Computed values

At the r2SCAN+rVV10 level, C22H14O3 [Cc] shows an average Bader charge of C of 0.11 e and an average Bader charge of O of -1.18 e. At the r²SCAN level, CaRuBO5 [C2/c] shows an average Bader charge of Ca of 1.62 e, an average Bader charge of Ru of 2.15 e, an average Bader charge of B of 2.42 e and an average Bader charge of O of -1.24 e. At the r²SCAN level, Ca₄PtGe₃ [Pmm2] shows an average Bader charge of Ca of 1.36 e, an average Bader charge of Pt of -1.84 e and an average Bader charge of Ge of -1.21 e. At the r²SCAN level, Y₆Pt₅Au [Cmmm] shows an average Bader charge of Y of 1.75 e, an average Bader charge of Pt of -1.81 e and an average Bader charge of Au of -1.48 e. At the r²SCAN level, CeZr₂GeO₈ [I4̄2m] shows an average Bader charge of Ce of 2.47 e, an average Bader charge of Zr of 2.68 e, an average Bader charge of Ge of 2.48 e and an average Bader charge of O of -1.29 e. At the r²SCAN level, Fr₃BiF₈ [P6₃mc] shows an average Bader charge of Fr of 0.95 e, an average Bader charge of Bi of 3.00 e and an average Bader charge of F of -0.73 e. According to r²SCAN, Sc₂Ni₆C [P4/mmm] has an average Bader charge of Sc of 1.55 e, an average Bader charge of Ni of -0.33 e and an average Bader charge of C of -1.10 e. At the r2SCAN+U level, CsRb₂Mo₃F₁₂ [R3̄m] shows an average Bader charge of Cs of 0.92 e, an average Bader charge of Rb of 0.94 e, an average Bader charge of Mo of 2.18 e and an average Bader charge of F of -0.78 e. According to r²SCAN, CsPaUO₆ [Imma] has an average Bader charge of Cs of 0.93 e, an average Bader charge of Pa of 3.01 e, an average Bader charge of U of 3.03 e and an average Bader charge of O of -1.16 e. At the r²SCAN level, Ca₃Ni₂Ge₂ [Pbcm] shows an average Bader charge of Ca of 1.32 e, an average Bader charge of Ni of -0.68 e and an average Bader charge of Ge of -1.30 e. According to r²SCAN, Sc5Si2Se2 [Cmce] has an average Bader charge of Sc of 1.43 e, an average Bader charge of Si of -2.00 e and an average Bader charge of Se of -1.58 e. According to r²SCAN, VO₂F [P1] has an average Bader charge of V of 2.37 e, an average Bader charge of O of -0.84 e and an average Bader charge of F of -0.68 e. At the r²SCAN level, Au2P3 [C2/m] shows an average Bader charge of Au of -0.07 e and an average Bader charge of P of 0.05 e. According to r²SCAN, GdCoC [P4₂/mmc] has an average Bader charge of Gd of 1.68 e, an average Bader charge of Co of -0.05 e and an average Bader charge of C of -1.63 e. At the r²SCAN level, Ag₅ZnAl [Cmcm] shows an average Bader charge of Ag of -0.32 e, an average Bader charge of Zn of 0.32 e and an average Bader charge of Al of 1.27 e. According to r2SCAN+U+rVV10, Fe(BF₄)₂ [C2/m] has an average Bader charge of Fe of 1.65 e, an average Bader charge of B of 2.52 e and an average Bader charge of F of -0.84 e.